DFT results

SrThN2 (R-3m, #166)
functional: r2SCAN+rVV10
cell volume (hexagonal axes): 217.4 Å³
number of formula units Z: 3

Co4InGe (P-6m2)
functional: PBE
cell volume: 77.58 Å³
number of formula units Z: 1